Computed values

With r²SCAN+U, we obtain for Mn2NbV3O12 (P1) a second-order elastic constant C$_{24}$ of -16.7 GPa, a second-order elastic constant C$_{25}$ of 12.5 GPa, a second-order elastic constant C$_{26}$ of 25.2 GPa, a second-order elastic constant C$_{34}$ of -16.5 GPa, a second-order elastic constant C$_{35}$ of 16.7 GPa and a second-order elastic constant C$_{36}$ of 14.7 GPa.

With r2SCAN meta-GGA, we obtain for trigonal AgAsSeO$_6$ (P312) an average vibrational frequency of the silver atoms of 79 cm-1, an average vibrational frequency of the arsenic atoms of 307 cm-1, an average vibrational frequency of the selenium atoms of 322 cm-1 and an average vibrational frequency of the oxygen atoms of 493 cm-1.

With r2SCAN meta-GGA, we obtain for rhombohedral Na$_2$YScSe$_4$ (R$\bar{3}$m) a K$_0$ of 44 GPa.

With r²SCAN+rVV10 with HSE06 band edges, we obtain for Ba vacancy in Ba3In2P4 (C2/c) (site 4e at 0 0.1 0.25) a FWHM at 300 K of the luminescence from electron capture by a centre of charge +4 of 0.44 eV.

Calculations on orthorhombic ZrAgZn$_{14}$ (Amm2) with r2SCAN meta-GGA yield an E$_{form}$ of -0.04 eV atom⁻¹.

With PET-OMat-S (machine-learned potential), we obtain for tetragonal Y$_2$PdMn$_3$Ga$_4$ (P$\bar{4}$m2) (remark: doubtful: it relaxed to a cell whose proportions differ from the given one's by over 8%) an elastic stiffness c44 of 36.81 GPa, a ν$_H$ of 0.311, a v$_L$ (polycrystal) of 3.726 km s⁻¹, a transverse sound velocity v$_t$ of the polycrystalline aggregate of 1.950 km s⁻¹ and a θ$_D$ from elastic constants of 246.5 K.

With r²SCAN+rVV10 with HSE06 band edges, we obtain for CuGaS$_2$(110) covered by Rb$_2$PtS$_2$(001) a valence band lineup (film measured from the substrate) of 1.48 eV and a conduction band lineup (film measured from the substrate) of 1.71 eV.

With r2SCAN meta-GGA, we obtain for tetragonal Sc$_2$Mg$_2$IrIn$_6$ (P4/mmm) an imaginary part of the interband dielectric function at 0.5 eV of 61, an imaginary part of the interband dielectric function at 0.75 eV of 47, an imaginary part of the interband dielectric function at 1 eV of 31, an imaginary part of the interband dielectric function at 1.25 eV of 29, an imaginary part of the interband dielectric function at 1.5 eV of 33 and an imaginary part of the interband dielectric function at 2 eV of 22.

With r2SCAN meta-GGA, we obtain for amorphous nickel-palladium-phosphorus (40 at.% Ni, 40 at.% Pd and 20 at.% P) (remark: a learned potential made the glass; this method failed its lab check) a total thermal conductivity at 600 K of 12.5 W/mK.

With r²SCAN+U, we obtain for Cs2TlPuBr6 (Pmmn) a magnetic moment per atom of 0.50 Bohr magnetons per atom.

With r2SCAN meta-GGA, we obtain for tetragonal Mn$_4$CoPb$_2$ (I4/mcm) a ρ of 8.71 g cm⁻³, a formation energy ΔE$_{cp}$ relative to the most competing phases of 151 meV per atom, a cohesion energy of 3.27 eV atom⁻¹ and a DOS(E$_F$) of 0.57 per eV per atom.

Calculations on tetragonal YNbAl (P4/nmm) with r2SCAN meta-GGA yield a theoretical electronic band gap of 0.00 eV.

Calculations on monoclinic FeSnAs (P2$_1$) with r²SCAN+rVV10 (remark: the magnetic order is undecided) yield a magnetic moment per atom of 0.00 Bohr magnetons per atom.

With PET-OMat-S (machine-learned potential), we obtain for ilmenite-type LiNbO$_3$ (+1% biaxial strain in the (0001) plane) a strain energy E$_s$ of 1.984 meV per atom and a mean in-plane stress σ$_∥$ (positive = tensile) of 2.738 GPa.

With r2SCAN meta-GGA, we obtain for Y3Si5 on InGaP2(001) an interface energy E$_{int}$ of -0.41 J/m^2.

With optB88-vdW, we obtain for Ga3AlP2As2 (P3m1) (+0.8% uniaxial strain along [1-100]) a cell volume per atom of 22.2 Å³ per atom.

With r2SCAN meta-GGA, we obtain for tetragonal Hf$_2$ZrCu (P4/mmm) a 5d-projected electron count per Hf site in the occupied bands of 3.1, an E$_F$-referenced center of mass of the occupied Hf 5d partial DOS of -1.85 eV, a 4d-projected electron count per Zr site in the occupied bands of 3.2, an E$_F$-referenced center of mass of the occupied Zr 4d partial DOS of -1.49 eV, a 3d-projected electron count per Cu site in the occupied bands of 9.6 and an E$_F$-referenced center of mass of the occupied Cu 3d partial DOS of -3.64 eV.

With r²SCAN+U, we obtain for NaCo(CO₃)₂ (R3̄, No. 148) a 300 K effective density of valence-band states N$_V$ of 7.4e+20 cm⁻³, an energy offset between the first and second valence bands of 0.00 eV and an energy separation between the spin-up and spin-down valence-band maxima of 0.13 eV.

With r²SCAN + spin-orbit coupling, we obtain for NaCaTiTaO6 (Pc) a spin splitting of the valence band of 7 meV, an energy separation of the spin-split conduction bands of 12 meV and a conduction band spin splitting parameter α$_c$ of 0.26 eV Å.

With MACE-MPA-0 (machine-learned potential), we obtain for tetragonal Hf$_2$TiRu (P4/mmm) (+0.75% biaxial strain in the (001) plane) a strain energy E$_s$ of 1.391 meV per atom and a mean in-plane stress σ$_∥$ (positive = tensile) of 1.602 GPa.

With r2SCAN meta-GGA, we obtain for the (010) surface of LaTaO4 (C2/c) (ending in 2 O over La) a surface energy γ of 0.69 J/m^2.

Calculations on rhombohedral LaMg$_2$Cu$_2$Sn$_2$ (R$\bar{3}$m) with r2SCAN meta-GGA yield a Fermi-level density of states of 0.24 per eV per atom.

With HSE06 + spin-orbit coupling, we obtain for SiAs2Te4 (R-3m) an intrinsic carrier concentration at 300 K of 3.6e+18 cm⁻³, an intrinsic carrier concentration at 600 K of 2.3e+19 cm⁻³ and an intrinsic carrier concentration at 900 K of 6.8e+19 cm⁻³.

With r²SCAN + spin-orbit coupling, we obtain for p-type transport in monoclinic RbSH (P2$_1$/m) a peak relaxation-time-normalized power factor at 300 K of 8.8 ×10¹⁰ W/(m K² s), a peak relaxation-time-normalized power factor at 600 K of 21 ×10¹⁰ W/(m K² s) and a peak relaxation-time-normalized power factor at 900 K of 29 ×10¹⁰ W/(m K² s).